| crystal | space group | system | functional | remark | result |
|---|---|---|---|---|---|
| Nb3TeI7 | P3m1 | - | r2SCAN+rVV10 | - | elastic constant (C11) 89.1 GPa; elastic constant (C12) 23.3 GPa; elastic constant (C13) 8.1 GPa; elastic constant (C33) 32.5 GPa; elastic constant (C44) 8.7 GPa; elastic constant (C14) 1.6 GPa |
| LiOH | P4/nmm | - | r2SCAN+rVV10 | - | distance to the next valence band 0.00 eV |
| Li3Ag4Zn2 | P-3m1 | - | r2SCAN meta-GGA | - | interband ε2 (0.5 eV) 100; interband ε2 (0.75 eV) 46; interband ε2 (1 eV) 24; interband ε2 (1.25 eV) 16; interband ε2 (1.5 eV) 8.8; interband ε2 (2 eV) 3.5 |
| rutile tin(IV) oxide | P42/mnm | V_Sn-F_O pair | PBE0 | the host may rearrange around F_O–v_Sn(0); F_O–v_Sn can rearrange into a lower defect; the host may rearrange around v_Sn(-1); v_Sn can rearrange into a lower defect | binding energy (positive if they attract) (F_O(+1) + v_Sn(-1) → F_O–v_Sn(0)) 1.86 eV |
| InCuO | Cmme | at 7.5 GPa | GGA-PBEsol | - | longest distance from O to its first shell of neighbours 1.840 Å; change in volume -16.42 % |
| Sc3Ni4Sn2Si2 | Immm | - | r2SCAN meta-GGA | - | states at Fermi level with spin-orbit coupling 0.44 per eV per atom |
| Ti2Pd4Zn3 | C2/m | - | r2SCAN meta-GGA | - | formation energy -0.57 eV/atom |
| calcium gadolinium oxoborate (Ca4GdO(BO3)3) | Cm | - | BLYP | - | bulk modulus 92 GPa |
| NaCa14Ru(O2)16 | Imm2 | - | r2SCAN meta-GGA | the magnetic order is undecided | net magnetic moment 0.06 μB/atom |
| MnGa | R-3m | - | r2SCAN meta-GGA | - | net magnetic moment 0.00 μB/atom |
| amorphous Hf82Si18 oxide | - | - | r2SCAN+rVV10 | a learned potential made the glass | Cahill-Pohl minimum thermal conductivity at 300 K 0.91 W/(m K); Cahill-Pohl minimum thermal conductivity at high temperature 1.0 W/(m K); longitudinal speed of sound 4.68 km/s; transverse speed of sound 2.49 km/s |
| PdCrO4 | Cmmm | - | r2SCAN meta-GGA | - | mean on site force constant (Pd) 586 N/m; mean on site force constant (Cr) 309 N/m; mean on site force constant (O) 250 N/m |
| Sr5Sn2P6 | Pbam | (100) facet, terminated by a half-occupied layer of Sr, with P beneath, from the bulk band edges | HSE06 hybrid DFT | - | surface ionization energy 3.15 eV |
| Sr2HgP2 | Cmc21 | Na_Sr defect (5-fold site), 5% Na doping | r2SCAN meta-GGA | - | lattice constant a 4.331 Å; lattice constant b 16.64 Å; lattice constant c 7.485 Å; mean distance from the doped site to its 5 nearest neighbours 3.133 Å; change in volume per atom -0.180 % |
| silicon(110) on top of YNiBi(110) | - | - | r2SCAN+rVV10 | - | work of separation 2.05 J/m²; shortest distance across 2.30 Å; interface dipole 1.60 eV |
| CaSc2Cu9 | R-3m | - | r2SCAN meta-GGA | - | states at the Fermi level 0.64 per eV per atom |